Calculated properties

Ni4Sb4TiZr2 in I-42m | DFT-r2SCAN | maximum Pockels coefficient r_max 0.90 pm/V | max. electro-optic FOM (n³r) 73.7 pm/V | max. EO figure of merit n³r/εr (εr parallel to the field) 3.17 pm/V
Ca2CrMgN4 in Pmn2_1 | DFT-r2SCAN | maximum Pockels coefficient r_max 2.70 pm/V | max. electro-optic FOM (n³r) 33.2 pm/V | max. EO figure of merit n³r/εr (εr parallel to the field) 2.58 pm/V
BaF5Ga in P2_12_12_1 | DFT-r2SCAN | maximum Pockels coefficient r_max 0.64 pm/V | max. electro-optic FOM (n³r) 2.28 pm/V | max. EO figure of merit n³r/εr (εr parallel to the field) 0.25 pm/V
Al2GeSe in I-42d | DFT-r2SCAN | maximum Pockels coefficient r_max 2.48 pm/V | max. electro-optic FOM (n³r) 69.3 pm/V | max. EO figure of merit n³r/εr (εr parallel to the field) 5.67 pm/V